CuCrNb4B4 (P4/m)
functional: PBEsol+DMFT
largest long-lived d-shell local moment in the paramagnetic state: 0.063 μ_B
maximum equal-time d-shell moment: 1.828 μ_B
mass enhancement m*/m: 1.100

W2CoLa2Sr2O12 (R-3m)
functional: PBEsol+DMFT
largest long-lived d-shell local moment in the paramagnetic state: 2.802 μ_B
maximum equal-time d-shell moment: 2.845 μ_B

CrInO2 (R-3m), biaxially strained by +0.5% in the (11-20) plane
functional: PBEsol+DMFT
largest long-lived d-shell local moment in the paramagnetic state: 2.927 μ_B
maximum equal-time d-shell moment: 3.070 μ_B

FeB-type MnB (Pnma), -0.75% uniaxial strain along [010]
functional: PBEsol+DMFT
largest long-lived d-shell local moment in the paramagnetic state: 1.103 μ_B
maximum equal-time d-shell moment: 2.162 μ_B
mass enhancement m*/m: 2.708

SnNbS2Se2 (C2/m), free-standing 2D crystal, 1 monolayer
functional: PBEsol+DMFT
largest long-lived d-shell local moment in the paramagnetic state: 0.223 μ_B
maximum equal-time d-shell moment: 1.679 μ_B
mass enhancement m*/m: 1.149

Cu2Rh7Sr3 (R-3m), pressurized to 2.5 GPa
functional: PBEsol+DMFT
largest long-lived d-shell local moment in the paramagnetic state: 0.149 μ_B
maximum equal-time d-shell moment: 1.171 μ_B
mass enhancement m*/m: 1.242

AgAuNiSn (P3m1), at 10 GPa
functional: PBEsol+DMFT
largest long-lived d-shell local moment in the paramagnetic state: 0.041 μ_B
maximum equal-time d-shell moment: 0.943 μ_B
mass enhancement m*/m: 1.217

VTiN2 (P-3m1), m/n superlattice, m = 3, n = 3
functional: PBEsol+DMFT
largest long-lived d-shell local moment in the paramagnetic state: 0.921 μ_B
maximum equal-time d-shell moment: 1.976 μ_B
mass enhancement m*/m: 1.837

Sc4NiMg3 (Im-3m)
functional: PBEsol+DMFT
largest long-lived d-shell local moment in the paramagnetic state: 0.072 μ_B
maximum equal-time d-shell moment: 1.036 μ_B
mass enhancement m*/m: 1.024

PdCo (P3m1)
functional: PBEsol+DMFT
largest long-lived d-shell local moment in the paramagnetic state: 1.775 μ_B
maximum equal-time d-shell moment: 1.955 μ_B

Ag2Mn3Rh (Amm2)
functional: PBEsol+DMFT
remark: not the ground state
largest long-lived d-shell local moment in the paramagnetic state: 3.865 μ_B
maximum equal-time d-shell moment: 3.959 μ_B

CuAgCo2 (Cm)
functional: PBEsol+DMFT
largest long-lived d-shell local moment in the paramagnetic state: 1.155 μ_B
maximum equal-time d-shell moment: 1.717 μ_B
mass enhancement m*/m: 3.377

RhSrBaO3 (C2/m)
functional: PBEsol+DMFT
largest long-lived d-shell local moment in the paramagnetic state: 0.370 μ_B
maximum equal-time d-shell moment: 1.249 μ_B
mass enhancement m*/m: 1.666

Bi2CoO6 (P-31m), +0.8% uniaxial deformation along [0001]
functional: PBEsol+DMFT
largest long-lived d-shell local moment in the paramagnetic state: 2.828 μ_B
maximum equal-time d-shell moment: 2.869 μ_B

NbTi2Te4 (C2/m), biaxially strained by +1.5% in the (001) plane
functional: PBEsol+DMFT
largest long-lived d-shell local moment in the paramagnetic state: 0.741 μ_B
maximum equal-time d-shell moment: 1.896 μ_B
mass enhancement m*/m: 1.696

PtPd3CoAl5 (Pmm2)
functional: PBEsol+DMFT
largest long-lived d-shell local moment in the paramagnetic state: 0.375 μ_B
maximum equal-time d-shell moment: 1.337 μ_B
mass enhancement m*/m: 1.339